DFT results

Compound & Symmetry & Theory & Volume scaling exponent of the magnetic moment & Bulk modulus of elasticity [GPa] \\
\hline
Sr3PtGa3 & C2/m & r2SCAN & 0.66 & 40.6 \\
tetragonal FeYC & P4$_2$/mmc & r2SCAN & 0.95 & 116 \\
Ni5Cu2Al & I4/mmm & r2SCAN & 1.87 & 195 \\
hexagonal Co$_6$MgAsP$_3$ & P$\bar{6}$m2 & r2SCAN & 4.42 & 195 \\